First-principles data

| formula | symmetry | method | result |
|---|---|---|---|
| zircon-type praseodymium chromate(V) | - | r2SCAN+U | magnitude of e²qQ/h at the O site 3.18 MHz; maximum oxygen nuclear quadrupole resonance (NQR) frequency 0.882 MHz |
| Cl6Cs2KLa | P2_1/c, #14 | r2SCAN+rVV10 | magnitude of e²qQ/h at the K site 0.500 MHz; maximum potassium nuclear quadrupole resonance (NQR) frequency 0.263 MHz; La-site Vzz 1.07 ×10²¹ V/m²; EFG asymmetry parameter η at the La site 0.34; magnitude of e²qQ/h at the La site 5.35 MHz; maximum lanthanum nuclear quadrupole resonance (NQR) frequency 1.13 MHz |
| Y3ONTe2 | Pnma | r2SCAN | magnitude of e²qQ/h at the N site 0.712 MHz; maximum nitrogen nuclear quadrupole resonance (NQR) frequency 0.574 MHz |
| Pd9Ti2V | P4/mmm, #123 | r2SCAN | magnitude of e²qQ/h at the V site 1.02 MHz; maximum vanadium nuclear quadrupole resonance (NQR) frequency 0.219 MHz |
| Al2Br8KNa | R-3, #148 | r2SCAN+rVV10 | magnitude of e²qQ/h at the Na site 0.216 MHz; maximum sodium nuclear quadrupole resonance (NQR) frequency 0.108 MHz; Al-site Vzz -0.18 ×10²¹ V/m²; EFG asymmetry parameter η at the Al site 0.00; magnitude of e²qQ/h at the Al site 0.639 MHz; maximum aluminum nuclear quadrupole resonance (NQR) frequency 0.192 MHz |
| Ca2Cl8NaSc | P2/m, #10 | r2SCAN+rVV10 | magnitude of e²qQ/h at the Ca site 0.805 MHz; maximum calcium nuclear quadrupole resonance (NQR) frequency 0.161 MHz; Sc-site Vzz 1.95 ×10²¹ V/m²; EFG asymmetry parameter η at the Sc site 0.20; magnitude of e²qQ/h at the Sc site 10.4 MHz; maximum scandium nuclear quadrupole resonance (NQR) frequency 2.22 MHz |
| In2Pd3Sr | P6_3/mmc, #194 | r2SCAN | magnitude of e²qQ/h at the In site 188 MHz; maximum indium nuclear quadrupole resonance (NQR) frequency 31.3 MHz |
| KH2SCl | Pmma | r2SCAN+rVV10 | magnitude of e²qQ/h at the H site 0.132 MHz; maximum hydrogen nuclear quadrupole resonance (NQR) frequency 0.104 MHz; S-site Vzz -20.1 ×10²¹ V/m²; EFG asymmetry parameter η at the S site 0.67; magnitude of e²qQ/h at the S site 33.8 MHz; maximum sulfur nuclear quadrupole resonance (NQR) frequency 18.1 MHz |
| EuGe | Cmcm | r2SCAN | magnitude of e²qQ/h at the Ge site 51.8 MHz; maximum germanium nuclear quadrupole resonance (NQR) frequency 8.36 MHz |
| Al6Ga2Zr | C2/m, #12 | r2SCAN | magnitude of e²qQ/h at the Ga site 25.6 MHz; maximum gallium nuclear quadrupole resonance (NQR) frequency 13.0 MHz |
| O8P2Rb2Ti | P-3, #147 | r2SCAN | magnitude of e²qQ/h at the Ti site 6.37 MHz; maximum titanium nuclear quadrupole resonance (NQR) frequency 1.37 MHz; P-site Vzz -2.57 ×10²¹ V/m²; EFG asymmetry parameter η at the P site 0.00 |
| CaPtZn | P-62m, #189 | r2SCAN | magnitude of e²qQ/h at the Zn site 5.94 MHz; maximum zinc nuclear quadrupole resonance (NQR) frequency 1.60 MHz |
| C2CoSc | P4/nmm, #129 | r2SCAN | magnitude of e²qQ/h at the Co site 15.1 MHz; maximum cobalt nuclear quadrupole resonance (NQR) frequency 3.23 MHz |
| B8GdTh | Cmmm, #65 | r2SCAN | magnitude of e²qQ/h at the Th site 1398 MHz; maximum thorium nuclear quadrupole resonance (NQR) frequency 402 MHz |
| C15HClF10N2O2 | Cmc2_1, #36 | r2SCAN+rVV10 | magnitude of e²qQ/h at the O site 9.16 MHz; maximum oxygen nuclear quadrupole resonance (NQR) frequency 2.75 MHz; N-site Vzz -9.59 ×10²¹ V/m²; EFG asymmetry parameter η at the N site 0.20; magnitude of e²qQ/h at the N site 4.74 MHz; maximum nitrogen nuclear quadrupole resonance (NQR) frequency 3.79 MHz |
| CuNi2 | Immm, #71 | r2SCAN | magnitude of e²qQ/h at the Cu site 0.524 MHz; maximum copper nuclear quadrupole resonance (NQR) frequency 0.294 MHz |